[WC] CoRh3As4P4 (space group No. 1) (remark: doubtful: it includes the strain energy of another functional's geometry): energy of mixing from RhAsP and CoAsP in the P21/c structure = 15.36 meV/atom